DFT results

We ran r2SCAN+SOC on Si4GeSn3 (Pmm2) and found that its volume of the unit cell is 203.8 Å³ and its number of atoms in the cell is 8.
We ran r²SCAN on CaLaC4 (P4/mmm) and found that its volume of the conventional unit cell is 99.42 Å³ and its number of atoms in the cell is 6.
When Hf₄GaS₈ (F4̄3m, cubic) is calculated with GGA-PBEsol, the unit cell volume is 1077 Å³ and the number of atoms in the cell is 52.
When PtAu₂ (I4/mmm, tetragonal) is calculated with GGA-PBE, the unit-cell volume is 102.4 Å³ and the number of atoms in the cell is 6.
When Cr₁₆O₂₃ (C2, monoclinic) is calculated with r2SCAN+U, the unit cell volume (78 atoms) is 773.8 Å³.
When YIrSi₂ (Immm, orthorhombic) is calculated with r²SCAN, the cell volume V is 566.4 Å³, the number of formula units Z is 8 and the volume per atom is 17.70 Å³.
We ran r2SCAN+D3(BJ) on PtNiS₄ (C2/m, monoclinic) and found that its cell volume V (Z = 2) is 204.3 Å³.
We ran HSE on TlSbF₆ (R3̄, rhombohedral) and found that its unit-cell volume (hexagonal axes) is 426.4 Å³ and its number of atoms in the cell is 24.
When C15 CaAl2 (Fd-3m) is calculated with RPBE, the unit cell volume is 531.4 Å³ and the number of atoms in the cell is 24.
When K3NpTi2Te6 (C2/m) is calculated with r2SCAN+rVV10, the unit cell volume is 776.4 Å³ and the number of formula units Z is 2.
When C₁₃H₈ClCuN₅O (P2₁/m, monoclinic) is calculated with r2SCAN+rVV10, the unit cell volume is 582.3 Å³ and the number of formula units Z is 2.
When NiLu₂S₄ (Fd3̄m, cubic) is calculated with r²SCAN (remark: not the ground state), the unit cell volume (Z = 8) is 1214 Å³.
When Pt₅PdCo₂Ni₄ (Imm2, orthorhombic) is calculated with GGA-PBEsol, the cell volume (Z = 2) is 308.3 Å³.
When LiMgCr₆GaC₃ (Ama2, orthorhombic) is calculated with r²SCAN, the unit cell volume is 585.6 Å³ and the number of formula units Z is 4.
When LaYRhGe (Amm2) is calculated with HSE, the unit cell volume (Z = 2) is 191.0 Å³ and the volume per atom is 23.88 Å³.
When Li₂HfBr₂I₄ (C2/m, monoclinic) is calculated with HSE, the unit-cell volume is 696.3 Å³ and the number of formula units Z is 2.
When Mg₂SCl₂ (P3̄m1, trigonal) is calculated with PET-OMAD-S+D3(BJ) (machine-learned potential), the unit-cell volume is 96.17 Å³ and the number of formula units Z is 1.
We ran BEEF-vdW on Ca₂Cu₃Ga (R3̄m, rhombohedral) and found that its unit cell volume (hexagonal axes) is 340.0 Å³ and its number of formula units Z is 3.
We ran MACE-MPA-0 (machine-learned potential) on WN (P6₃mc, hexagonal) and found that its unit cell volume (Z = 2) is 48.10 Å³.
We ran GGA-PBEsol on Mo₆Co₇ μ phase and found that its conventional cell volume (hexagonal axes, 39 atoms) is 478.9 Å³.
We ran SOGGA11 on spinel CdIn2O4 (Fd-3m) and found that its conventional cell volume (Z = 8) is 822.4 Å³.
When TaCl4 (C2/m) is calculated with rev-vdW-DF2, the cell volume V (Z = 4) is 482.8 Å³.
We ran PW91 on NiCu2 (I4/mmm) and found that its unit cell volume is 68.74 Å³, its number of atoms in the cell is 6 and its volume per atom is 11.46 Å³.
When Sc₄Hf₄BiAs₃ (I4mm, tetragonal) is calculated with PET-OMAD-S (machine-learned potential), the conventional cell volume (Z = 2) is 490.2 Å³.
When ZnInF₃ (Pm3̄m, cubic) is calculated with r²SCAN, the unit cell volume (5 atoms) is 69.75 Å³ and the volume per atom is 13.95 Å³.
When Ce₂TiO₆ (P3̄m1, trigonal) is calculated with GGA-PBEsol, the cell volume V (9 atoms) is 106.4 Å³ and the volume per atom is 11.82 Å³.
We ran r²SCAN on La₂AlO₃N (Cmcm, orthorhombic) and found that its volume of the conventional unit cell (28 atoms) is 364.3 Å³.
We ran r²SCAN on LiLuO₂ (P4̄2₁m, tetragonal) and found that its unit cell volume (Z = 2) is 91.20 Å³.
When BaPbSe₃ (I4/mcm, tetragonal) is calculated with r²SCAN, the volume of the conventional unit cell is 668.0 Å³ and the number of formula units Z is 4.
When BaCu₄As₂ (Cmmm, orthorhombic) is calculated with PET-OMAD-S (machine-learned potential), the cell volume V is 250.5 Å³ and the number of formula units Z is 2.
When AlHSe (C2/m, monoclinic) is calculated with r2SCAN+rVV10, the cell volume (Z = 4) is 202.4 Å³.
We ran LDA on PtCu₂ (Immm, orthorhombic) and found that its cell volume is 74.19 Å³, its number of formula units Z is 2 and its volume per atom is 12.36 Å³.